Crystal & Symmetry & Theory & E above hull [meV per atom] & Crystal binding energy relative to isolated atoms [eV/atom] & Electronic DOS g(E$_F$) [per eV per atom] & Bare Sommerfeld coefficient [mJ/(mol K²)] & Mass density [g/cm³] \\
\hline
Ca$_3$LaAg$_2$ & Pmc2$_1$ & r²SCAN & 47 & 2.83 & 1.02 & 14.46 & 4.28 \\